First-principles data

[r2SCAN+rVV10] AlGeSe [R-3m]: mass of selenium liberated in step 1 relative to initial sample mass = 44.2 %